First-principles data

1. NaICl2 in P63/mmc: PBEsol unit cell volume 255.3 Å³, number of atoms in the cell 8
2. Ho2LuNi2 in C2/m: r2SCAN unit cell volume 428.2 Å³, number of formula units Z 4